Computed values

SrCdBi2 (I4/mmm) by r²SCAN+rVV10 → average volume per atom 30.9 Å3/atom
Au3Pt (I4/mmm) by DFT-PBEsol → average volume per atom 16.5 Å3/atom
Zr3ZnN (Cmcm) by DFT-r2SCAN → average volume per atom 17.1 Å3/atom
Ba8AgAu2N (Cmmm) by DFT-r2SCAN → average volume per atom 44.6 Å3/atom
ScAgS2O8 (C2/m) by MACE-MPA-0 (machine-learned potential) → average volume per atom 15.3 Å3/atom
LuMoO4I (C2/m) by B3LYP → average volume per atom 19.5 Å3/atom
BeZn2Te3 (P3m1), at 1.5 GPa by TM → average volume per atom 25.2 Å3/atom
CsCaMgBiTe (Pnma) by HSE06+D3 → average volume per atom 37.1 Å3/atom
Hg5S2SeTe2 (C2/m) by r²SCAN+rVV10 → average volume per atom 24.1 Å3/atom
Y3IrGa5 (P-62m) by DFT-r2SCAN → average volume per atom 19.7 Å3/atom
WSeS (P-6m2) by r²SCAN+rVV10 → average volume per atom 19.3 Å3/atom
Sc2CO (R-3m) by DFT-r2SCAN → average volume per atom 12.0 Å3/atom
Cs4CuAu3Ge4S16 (Cmmm) by DFT-r2SCAN → average volume per atom 34.1 Å3/atom
CaCuB (P-6m2) by rVV10 → average volume per atom 16.3 Å3/atom
Sr2Ca2Sb2Se (I4/mmm) by MACE-MPA-0 (machine-learned potential) → average volume per atom 35.1 Å3/atom
Al4SnSiTe2 (I-4) by DFT-PBEsol → average volume per atom 28.1 Å3/atom